{"formula": "WNiN2", "sg": "No. 194", "xc": "r²SCAN", "remark": "with spin-orbit coupling", "energy relative to competing phases [meV per atom]": 31}
{"formula": "GaZn4Ag5", "sg": "No. 123", "xc": "r²SCAN", "optical absorption per unit volume of a small spherical particle in water between 400 and 700 nm [μm²/μm³]": 15, "optical absorption per unit volume of a small spherical particle in water between 700 and 1350 nm [μm²/μm³]": 2.2}
{"formula": "La3GaO6", "sg": "Cmc21", "xc": "DD-r²SCANH with spin-orbit coupling", "difference between the lowest direct and fundamental band gaps (E_dir − Eg) in DD-r2SCANH [eV]": 0.13}
{"formula": "Ni3Ca2Ba2C5", "sg": "No. 12", "xc": "r²SCAN", "B0 [GPa]": 71}
{"formula": "PdY2Si", "sg": "No. 38", "xc": "r²SCAN", "reflectance at 450 nm [%]": 44, "reflectance at 550 nm [%]": 50, "reflectance at 633 nm [%]": 52, "reflectance at 650 nm [%]": 51}
{"formula": "Zn5La", "sg": "No. 191", "xc": "r²SCAN", "ρ × λ (worst axis) [×10⁻¹⁶ Ω m²]": 20.0}
{"formula": "C5H10ClNO", "sg": "No. 19", "xc": "HSE06", "computed minimum direct energy gap [eV]": 5.95, "computed fundamental gap including spin–orbit effects [eV]": 5.88}
{"formula": "Rb3IrH6", "sg": "Fm-3m", "xc": "r²SCAN", "E_f [eV/atom]": -0.44}
{"formula": "ordered ZnSe0.75S0.25", "sg": "No. 160", "case": "Se_i", "xc": "r²SCAN with HSE06 band edges", "(0/1+) thermodynamic transition level above the valence band edge [eV]": 0.39, "(0/1+) thermodynamic transition level below the conduction band edge [eV]": 2.09}
{"formula": "Ag3RhP2O8", "sg": "No. 12", "xc": "r²SCAN", "ρ [g/cm³]": 6.15}
{"formula": "TaTl2Cl4F2", "sg": "No. 12", "xc": "r²SCAN+rVV10", "occupation n_6s per Tl atom": 2.0, "Tl 6s-band center vs. VBM (occupied states) [eV]": -5.18, "occupation n_6p per Tl atom": 0.5, "Tl 6p-band center vs. VBM (occupied states) [eV]": -4.97, "occupation n_5d per Ta atom": 2.8, "Ta 5d-band center vs. VBM (occupied states) [eV]": -4.87}
{"formula": "Sn3Au5Ca4", "sg": "No. 8", "xc": "r²SCAN", "bare plasma frequency ωpl [eV]": 2.81, "square root of the mean-square Fermi velocity [×10⁵ m/s]": 4.31, "resistivity–mean free path product (ρλ) [×10⁻¹⁶ Ω m²]": 34.1, "smallest principal plasma frequency [eV]": 1.59, "largest principal value of ωp [eV]": 3.84, "best-axis ρλ [×10⁻¹⁶ Ω m²]": 18.0}